Q: What does r2SCAN give for In₂Ag₂La (space group I4/mmm, tetragonal)?
A: The optical reflectivity R at 450 nm is 51 %, the optical reflectivity R at 550 nm is 46 %, the optical reflectivity R at 633 nm is 57 % and the optical reflectivity R at 650 nm is 58 %.

Q: What does r2SCAN+rVV10 give for BiTeSe4 (space group P2/m)?
A: The optical reflectivity R at 450 nm is 49 %, the optical reflectivity R at 550 nm is 51 %, the optical reflectivity R at 633 nm is 47 % and the optical reflectivity R at 650 nm is 46 %.

Q: What does r2SCAN give for VTaB₃ (space group Cmcm, orthorhombic)?
A: The optical reflectivity R at 450 nm is 51 %, the optical reflectivity R at 550 nm is 57 %, the optical reflectivity R at 633 nm is 58 % and the optical reflectivity R at 650 nm is 59 %.

Task: estimate the r2SCAN result for RuNb₆Ti₂ (space group C2/m, monoclinic).
Answer: optical reflectivity R at 450 nm 58 %, optical reflectivity R at 550 nm 63 %, optical reflectivity R at 633 nm 63 % and optical reflectivity R at 650 nm 62 %

Task: estimate the r2SCAN result for Ti2NbPtN (space group P4/mmm).
Answer: optical reflectivity R at 450 nm 50 %, optical reflectivity R at 550 nm 55 %, optical reflectivity R at 633 nm 56 % and optical reflectivity R at 650 nm 56 %

Task: estimate the r2SCAN result for PtRhNiZr (space group Pmmm, orthorhombic).
Answer: optical reflectivity R at 450 nm 61 %, optical reflectivity R at 550 nm 60 %, optical reflectivity R at 633 nm 56 % and optical reflectivity R at 650 nm 55 %

Q: What does r2SCAN give for LaAu4Si2 (space group Cmmm)?
A: The optical reflectivity R at 450 nm is 51 %, the optical reflectivity R at 550 nm is 53 %, the optical reflectivity R at 633 nm is 52 % and the optical reflectivity R at 650 nm is 53 %.

Q: What does r2SCAN give for Sn₄Au₂Ba₃ (space group C2/m, monoclinic)?
A: The optical reflectivity R at 450 nm is 39 %, the optical reflectivity R at 550 nm is 42 %, the optical reflectivity R at 633 nm is 44 % and the optical reflectivity R at 650 nm is 44 %.

Task: estimate the r2SCAN result for NiCu3 (space group P-6m2).
Answer: optical reflectivity R at 450 nm 60 %, optical reflectivity R at 550 nm 66 %, optical reflectivity R at 633 nm 68 % and optical reflectivity R at 650 nm 69 %

Task: estimate the r2SCAN result for Zn₂PdZr₃ (space group P4mm, tetragonal).
Answer: optical reflectivity R at 450 nm 56 %, optical reflectivity R at 550 nm 56 %, optical reflectivity R at 633 nm 53 % and optical reflectivity R at 650 nm 52 %

Q: What does r2SCAN give for Al₂Ga₃Sc₃ (space group Cmcm, orthorhombic)?
A: The optical reflectivity R at 450 nm is 48 %, the optical reflectivity R at 550 nm is 51 %, the optical reflectivity R at 633 nm is 52 % and the optical reflectivity R at 650 nm is 53 %.

Q: What does r2SCAN give for Co₂La₃B₂N₃ (space group I4/mmm, tetragonal)?
A: The optical reflectivity R at 450 nm is 36 %, the optical reflectivity R at 550 nm is 41 %, the optical reflectivity R at 633 nm is 42 % and the optical reflectivity R at 650 nm is 42 %.

Task: estimate the r2SCAN result for In₄La₃Sr (space group P4/mmm, tetragonal).
Answer: optical reflectivity R at 450 nm 58 %, optical reflectivity R at 550 nm 65 %, optical reflectivity R at 633 nm 62 % and optical reflectivity R at 650 nm 61 %

Q: What does r2SCAN give for In₂Pd₃Ce (space group Pnma, orthorhombic)?
A: The optical reflectivity R at 450 nm is 48 %, the optical reflectivity R at 550 nm is 47 %, the optical reflectivity R at 633 nm is 52 % and the optical reflectivity R at 650 nm is 53 %.

Q: What does r2SCAN give for AuCu₆Si (space group P6̄m2, hexagonal)?
A: The optical reflectivity R at 450 nm is 58 %, the optical reflectivity R at 550 nm is 68 %, the optical reflectivity R at 633 nm is 75 % and the optical reflectivity R at 650 nm is 76 %.

Task: estimate the r2SCAN result for Sc4Ir3Ga (space group P4/mmm).
Answer: optical reflectivity R at 450 nm 32 %, optical reflectivity R at 550 nm 43 %, optical reflectivity R at 633 nm 57 % and optical reflectivity R at 650 nm 60 %